Calculated properties

## MgSc2ZrO6 (magnesium scandium zirconium oxide) (R3)
SCAN results
unit cell volume (hexagonal axes, 30 atoms): 348.7 Å³
volume per atom: 11.62 Å³